Calculated properties

According to r2SCAN shifted to the HSE06 gap, Rb3CuO2 (P21/c) has a n at 589 nm along the indicatrix axis 3° from the crystallographic c axis of 1.81, a refractive index at 589 nm for light polarized along b of 1.83 and a refractive index at 589 nm nearly normal to the bc plane of 1.83.
At the r2SCAN+rVV10 level, the 121Sb Mössbauer spectrum of IrNiSb6 (C2/m) shows an average Mössbauer isomer shift (IS) referenced to InSb of -0.80 mm/s.
According to rVV10, C20H10N2 (P-1) (at 2 gigapascals) has a CBM effective mass of 2.36 m₀.
According to r2SCAN+SOC, V3FePt12 (P4/mmm) has a spin-only saturation magnetization μ₀M_s of 0.45 T.
According to r2SCAN+rVV10, C14H12BrClOS (P1) has an electron effective mass m_e* at 7° from c of 7.4 m₀ and a conduction-band effective mass at 21° from [1−10] of 12 m₀.
According to r2SCAN+rVV10 with HSE06 band edges, red lead (100) contacted by Y2BiO2(103) (remark: this method failed a lab check: a barrier's change between two metals on one substrate) has a φ_Bn of 0.20 eV and a φ_Bp of 1.54 eV.
At the r2SCAN meta-GGA level, Cu12GaGe3 (P4/mmm) shows an ε_2 at 0.5 eV excluding the intraband (Drude) term of 62, an ε_2 at 0.75 eV excluding the intraband (Drude) term of 33, an ε_2 at 1 eV excluding the intraband (Drude) term of 33, an ε_2 at 1.25 eV excluding the intraband (Drude) term of 25, an ε_2 at 1.5 eV excluding the intraband (Drude) term of 17 and an ε_2 at 2 eV excluding the intraband (Drude) term of 5.3.
At the DFT-LDA level, ordered SrRhGe0.5Si0.5 (P4mm) (-2% equibiaxial strain in (001)) shows an electronic density of states near the Fermi level (within about 0.2 eV) of 0.522 states/eV per atom.